Simulation summary

1. LaLu0.25Rh0.75O3 (Pnma), chemically disordered alloy: HSE06 calculated band gap 2.40 eV
2. C8H10BLiO10 (P-1): HSE06 calculated band gap 4.57 eV
3. CsKH2Cl4 (I422): OFR2 calculated band gap 5.57 eV
4. half-Heusler TiPtGe, uniaxially strained by -1% along [001]: DSH calculated band gap 1.31 eV
5. Hf3Ti3Au2 (Pmma), 2 + 2 superlattice: r2SCAN calculated band gap 0.00 eV
6. Cu2(OH)3Cl (P21/m): r2SCAN+rVV10 calculated band gap 1.05 eV
7. LiScPdGe (F-43m): HSE06 calculated band gap 0.80 eV
8. MgZr2Al (P4/mmm): HSE12s calculated band gap 0.00 eV
9. Y3C2Sb (P63/mmc): r2SCAN calculated band gap 0.00 eV
10. GaV2S4 (Imm2): r2SCAN calculated band gap 0.00 eV
11. KVO2(HPO4) (Pbca): HSE06 calculated band gap 3.83 eV
12. Ti2ZnN (Cmcm): r2SCAN calculated band gap 0.00 eV
13. Mg2La (Fd-3m), on the lattice of Mg2Y: HSE06 calculated band gap 0.00 eV; vs observed: unstrained Mg2La (C15, Fd-3m): band gap = 0 eV (a metal, no gap)
14. Cs2NpBr4Cl2 (C2/m): r2SCAN+U calculated band gap 2.21 eV
15. Y6Ni2Zn (Immm): r2SCAN calculated band gap 0.00 eV
16. SnSi3 (P3m1), uniaxially strained by -2% along [0001]: MS2 calculated band gap 0.31 eV
17. Ag2MnSbSe4 (Pmn21): HSE06 calculated band gap 0.00 eV
18. In3AlN4 (R-3m), (11-20) surface, 8.0 Å film: HSE06 calculated band gap 0.21 eV
19. CaFePN (P4/nmm): HSE06 calculated band gap 0.00 eV
20. ZnSO4 (I-4): MS2 calculated band gap 4.98 eV
21. InTa0.9Nb0.1O4 (P2/c), chemically disordered alloy: HSE06 calculated band gap 5.21 eV
22. W2TiS6 (P-6m2): MS1 calculated band gap 0.00 eV
23. SrNiCuGe (R3m): r2SCAN calculated band gap 0.00 eV
24. BiPtSbO6 (P-31c): HSE06 calculated band gap 2.83 eV
25. LaPdP (I41md): HSE06 calculated band gap 0.00 eV
26. KY2MnO5 (Immm): HSE06 calculated band gap 2.27 eV
27. W5O2N6 (P63mc): HSE06 calculated band gap 0.34 eV
28. Hf0.625Nb0.375O2 (P21/c), chemically disordered alloy: HSE06 calculated band gap 1.36 eV
29. Pb15Ti16SnO48 (P4mm): r2SCAN calculated band gap 1.84 eV
30. Fr3NaLi2(BO3)2 (P-1): r2SCAN calculated band gap 3.64 eV
31. Li4CuAl3O8 (R-3m): HSE06 calculated band gap 2.66 eV
32. InTe2 (P-3m1): GW (G0W0@PBE) calculated band gap 0.00 eV